According to r²SCAN, RhNbO4 (I41md) (at 300 K) has a median mean free path of heat carriers of 49 nm, a median heat-carrier speed of 3.6 km s⁻¹ and a median lifetime of heat-carrying phonons of 9.9 ps.

At the r2SCAN+rVV10 level, As2O3 (P21, no. 4) (at 300 K) shows a median mean free path of heat carriers of 4.8 nm, a median heat-carrier speed of 1.7 km s⁻¹ and a median lifetime of heat-carrying phonons of 2.8 ps.

According to r²SCAN, α-LiAlO2 (R-3m) (at 600 K) has a median mean free path of heat carriers of 4.4 nm, a median heat-carrier speed of 5.5 km s⁻¹ and a median lifetime of heat-carrying phonons of 0.83 ps.

At the r2SCAN+rVV10 level, SrCaSb (I4/mmm) (at 300 K) shows a median mean free path of heat carriers of 18 nm, a median heat-carrier speed of 2.4 km s⁻¹ and a median lifetime of heat-carrying phonons of 8.9 ps.

At the r²SCAN level, Lu3Au3Sb4 (I-43d, no. 220) (at 600 K) shows a median mean free path of heat carriers of 18 nm, a median heat-carrier speed of 1.7 km s⁻¹ and a median lifetime of heat-carrying phonons of 9.4 ps.

At the r2SCAN+rVV10 level, InAl3Sb4 (P-43m, no. 215) (at 600 K) shows a median mean free path of heat carriers of 120 nm, a median heat-carrier speed of 2.2 km s⁻¹ and a median lifetime of heat-carrying phonons of 53 ps.

At the r²SCAN level, poitevinite (CuSO4·H2O) (at 300 K) shows a median mean free path of heat carriers of 13 nm, a median heat-carrier speed of 2.5 km s⁻¹ and a median lifetime of heat-carrying phonons of 4.8 ps.

According to r²SCAN, rankinite (Ca3Si2O7) (at 300 K) has a median mean free path of heat carriers of 12 nm, a median heat-carrier speed of 3.6 km s⁻¹ and a median lifetime of heat-carrying phonons of 3.4 ps.

At the r2SCAN+rVV10 level, GeAsP (P21, no. 4) (at 300 K) shows a median mean free path of heat carriers of 200 nm, a median heat-carrier speed of 2.6 km s⁻¹ and a median lifetime of heat-carrying phonons of 63 ps.

According to r²SCAN, Zr3O (P6322, no. 182) (at 300 K) has a median mean free path of heat carriers of 34 nm, a median heat-carrier speed of 2.5 km s⁻¹ and a median lifetime of heat-carrying phonons of 15 ps.

At the r²SCAN level, ZnGeAs2 (P-4m2) (at 300 K) shows a median mean free path of heat carriers of 200 nm, a median heat-carrier speed of 2.6 km s⁻¹ and a median lifetime of heat-carrying phonons of 75 ps.

According to r²SCAN, Sc3InS6 (R3, no. 146) (at 600 K) has a median mean free path of heat carriers of 20 nm, a median heat-carrier speed of 2.9 km s⁻¹ and a median lifetime of heat-carrying phonons of 5.5 ps.